Simulation summary

Sc2WNi9 (P4/mmm) by DFT (r2SCAN) -> volume of the conventional unit cell (12 atoms) 145.2 Å³
Ni3ZnO4 (Pm-3n) by SevenNet-0 (machine-learned potential) -> volume of the conventional unit cell 165.1 Å³, number of atoms in the cell 16
Heusler Ni2CuSn by SG4 -> cell volume (Z = 4) 205.5 Å³, volume per atom 12.85 Å³
La2ZnSb (Fm-3m) by r2SCAN+rVV10 -> unit cell volume 451.2 Å³, number of atoms in the cell 16
NbNi3 (R-3m) by r2SCAN+rVV10 -> volume of the conventional unit cell (hexagonal axes) 430.6 Å³, number of formula units Z 9
NaCoGeO4 (P2/c) by DFT (r2SCAN) -> unit cell volume 153.7 Å³, number of formula units Z 2
RhGa4Al (I4/mcm) by OFR2 -> unit cell volume (24 atoms) 386.2 Å³
Hf2ZrTiN4 (P2/m) by PET-OMat-S (machine-learned potential) -> conventional cell volume 90.84 Å³, number of formula units Z 1, volume per atom 11.35 Å³
In4P3As (Amm2) by MACE-MPA-0+D3(BJ) (machine-learned potential) -> volume of the unit cell 425.0 Å³, number of formula units Z 2
VW (Cmmm) by SCAN -> unit cell volume 57.26 Å³, number of atoms in the cell 4, volume per atom 14.32 Å³
Rh2CoSb (I4/mmm) by r2SCAN+rVV10 -> cell volume V 115.2 Å³, number of formula units Z 2
MgSc2SnN4 (Pmm2) by DFT (r2SCAN) -> cell volume 106.3 Å³, number of atoms in the cell 8
Cu2BeTiSe4 (P-42m) by DFT (r2SCAN) -> volume of the conventional unit cell (Z = 1) 171.8 Å³
K3Mn2Si2O8 (P-4) by r2SCAN+U -> cell volume V 225.4 Å³, number of formula units Z 1
AuAg3In8 (Pm-3m) by SevenNet-0 (machine-learned potential) -> cell volume (Z = 1) 303.8 Å³, volume per atom 25.31 Å³
YCd4SbO4 (P4/mmm) by DFT (PBE) -> cell volume V 184.5 Å³, number of atoms in the cell 10, volume per atom 18.45 Å³
Ti2Ta2C2Bi (P6_3/mmc) by DFT (r2SCAN) -> cell volume V (Z = 2) 207.5 Å³
MgZn2Se3 (P3m1) by DFT (PBEsol) -> unit cell volume (6 atoms) 141.8 Å³
Ce2Sb (I4/mmm) by DFT (PBE) -> unit cell volume (Z = 4) 352.5 Å³
TaW3Si8 (C2/m) by MACE-MPA-0 (machine-learned potential) -> unit cell volume (24 atoms) 329.5 Å³
Ce2S2Cl5 (Cmmm) by DFT (PBEsol) -> unit cell volume 604.5 Å³, number of formula units Z 2
CoAuCu (P3m1) by EAM (force field) -> cell volume V (Z = 1) 40.81 Å³, volume per atom 13.60 Å³
Rb2MoO2S2 (C2/c) by DFT (r2SCAN) -> volume of the unit cell (28 atoms) 722.6 Å³
low-temperature clinopyroxene LiVSi2O6 by r2SCAN+U -> unit-cell volume 412.4 Å³, number of atoms in the cell 40
ZrMoSiGe (Pmm2) by hybrid DFT (HSE06) -> volume of the unit cell (8 atoms) 135.9 Å³, volume per atom 16.99 Å³
HfCr3Zn2N2 (Cm) by MACE-MPA-0 (machine-learned potential) -> unit cell volume 386.0 Å³, number of formula units Z 4
BaOsH9 (P63/mmc) by DFT (r2SCAN) -> unit cell volume 220.7 Å³, number of atoms in the cell 22
Mn3ZnN antiperovskite by DFT (PBEsol) -> volume of the conventional unit cell 51.77 Å³, number of atoms in the cell 5
Sr3W2O9 (R-3m) by DFT (PBEsol) -> unit-cell volume (hexagonal axes) 531.0 Å³, number of formula units Z 3
Lu2Zn17 (R-3m) by PET-OMat-S (machine-learned potential) -> volume of the unit cell (hexagonal axes) 904.1 Å³, number of atoms in the cell 57
ZnV2O4 (I4_1/amd) by MACE-MPA-0 (machine-learned potential) -> unit cell volume (28 atoms) 314.5 Å³
NaCl-type indium antimonide by SevenNet-0 (machine-learned potential) -> unit cell volume (Z = 4) 230.8 Å³